Calculated properties

| Crystal | Symmetry | Method | Result |
|---|---|---|---|
| Y2AgSn intermetallic | No. 38 | DFT-LDA | cell volume 197.2 Å³; number of formula units Z 2 |
| hafnium zirconium oxide HfZrO | No. 14 | r2SCAN meta-GGA | cell volume 186.8 Å³; number of atoms in the cell 12 |
| chromium titanium vanadium carbide CrTi2VC4 | No. 12 | r2SCAN meta-GGA | cell volume (16 atoms) 149.3 Å³; volume per atom 9.331 Å³ |
| fcc La | - | r²SCAN+rVV10 | cell volume (4 atoms) 143.7 Å³ |
| M-type TaLuO4 | - | DFT (PBEsol) | cell volume 280.8 Å³; number of formula units Z 4 |
| Sr2Pt3AuGa4 intermetallic | No. 115 | r2SCAN meta-GGA | cell volume 202.1 Å³; number of atoms in the cell 10 |
| MgTl2SiSe4 | No. 125 | r²SCAN+rVV10 | cell volume 423.0 Å³; number of formula units Z 2 |
| Y3CuZn2 intermetallic | No. 123 | PET-OMAD-S (machine-learned potential) | cell volume 127.6 Å³; number of atoms in the cell 6 |